MgCd4Se5 (magnesium cadmium selenide) (R3m) / PET-MAD-S 1.6 (machine-learned potential) / unit cell volume (hexagonal axes, 30 atoms) 849.9 Å³
Ho4Ga2AlSi2 (C2/m) / DFT (r2SCAN) / unit cell volume 383.9 Å³ / number of atoms in the cell 18 / volume per atom 21.33 Å³
In5AlN6 (P3m1) / DFT (PBEsol) / conventional cell volume 175.9 Å³ / number of atoms in the cell 12 / volume per atom 14.65 Å³
Mn-Ir-Cu-Cd compound MnIr4CuCd2 (P4/mmm) / GAM (remark: doubtful) / unit cell volume 126.3 Å³ / number of formula units Z 1
AgCu2MgO2(SeO4)2 (P1) / r2SCAN+U / unit cell volume 213.8 Å³ / number of formula units Z 1
LaHfN2 (lanthanum hafnium nitride) (P4/nmm) / DFT (r2SCAN) / volume of the unit cell 130.9 Å³ / number of formula units Z 2
WCoGe (tungsten cobalt germanide) (P-62m) / PET-OMat-S (machine-learned potential) / cell volume V 121.7 Å³ / number of formula units Z 3
In3Al3As4Sb2 (Cm) / PET-OMat-S (machine-learned potential) / volume of the conventional unit cell (Z = 2) 686.6 Å³
InNbWN4 (Cc) / DFT (r2SCAN) / unit cell volume 1050 Å³ / number of formula units Z 12
ScTiSnN (scandium titanium tin nitride) (P-3m1) / DFT (PBEsol) / unit cell volume 122.3 Å³ / number of formula units Z 2
Cr3O8 (chromium oxide) (Pnnm) / r2SCAN+U / volume of the unit cell (22 atoms) 305.8 Å³ / volume per atom 13.90 Å³
Nd-Rh-Cu compound NdRhCu (Imma) / DFT (r2SCAN) / cell volume V (Z = 4) 213.8 Å³
ScAlO3 (Imma) / DFT (r2SCAN) / conventional cell volume (20 atoms) 189.8 Å³
Ba2InNbO6 (barium indium niobium oxide) (Fm-3m) / DFT (r2SCAN) / volume of the conventional unit cell (40 atoms) 573.2 Å³
Ba3InN3 (barium indium nitride) (P63/m) / DFT (r2SCAN) / cell volume V 337.7 Å³ / number of formula units Z 2
CaMg2Te3 (calcium magnesium telluride) (Immm) / vdW-DF / unit-cell volume (12 atoms) 363.1 Å³
ScZr3N4 (scandium zirconium nitride) (Pm-3m) / DFT (r2SCAN) / unit-cell volume 94.96 Å³ / number of atoms in the cell 8 / volume per atom 11.87 Å³
Sc4Zn3Mg (R-3m) / PET-MAD-S 1.6 (machine-learned potential) / unit cell volume (hexagonal axes) 470.2 Å³ / number of formula units Z 3 / volume per atom 19.59 Å³
TaGe (F-43m) / CHGNet 0.3.0 (machine-learned potential) / unit-cell volume (8 atoms) 207.6 Å³
W-Ag compound W4Ag (I4/mmm) / DFT (PBEsol) / cell volume 159.6 Å³ / number of atoms in the cell 10
WMoSi4 (tungsten molybdenum silicide) (Cmmm) / DFT (PBE) / unit-cell volume 164.0 Å³ / number of atoms in the cell 12
Ti2SnN (titanium tin nitride) (Pmmn) / DFT (r2SCAN) / volume of the conventional unit cell 121.1 Å³ / number of formula units Z 2 / volume per atom 15.14 Å³
orthorhombic WO3 (Pbcn) / DFT (r2SCAN) / cell volume 430.5 Å³ / number of formula units Z 8
Nb3Ru4Al (R-3m) / hybrid DFT (HSE06) / cell volume V (hexagonal axes) 357.8 Å³ / number of atoms in the cell 24 / volume per atom 14.91 Å³
BaBiO3 (barium bismuth oxide) (R-3) / DFT (r2SCAN) / volume of the unit cell (hexagonal axes, Z = 12) 1085 Å³
LiBaSr3B3N6 (R-3m) / AM05 / unit cell volume (hexagonal axes) 634.7 Å³ / number of atoms in the cell 42
BaSrZrHfO6 (F-43m) / DFT (PBE) / conventional cell volume 588.8 Å³ / number of formula units Z 4
Na3Li3MnI8 (R-3m) / r2SCAN+U+rVV10 / unit cell volume (hexagonal axes) 1392 Å³ / number of atoms in the cell 45
Mg-Ru-Ga compound Mg2RuGa (P63/mmc) / DFT (r2SCAN) / cell volume 139.5 Å³ / number of atoms in the cell 8
Hf-Zr-Sn compound HfZrSn (Pnma) / MACE-MPA-0 (machine-learned potential) / volume of the conventional unit cell (12 atoms) 265.8 Å³
PdCu7In4 (P-3m1) / DFT (PBEsol) / unit cell volume 175.9 Å³ / number of atoms in the cell 12
Nb-Cu-Ga compound Nb6Cu5Ga2 (P212121) / DFT (r2SCAN) / volume of the unit cell 769.1 Å³ / number of atoms in the cell 52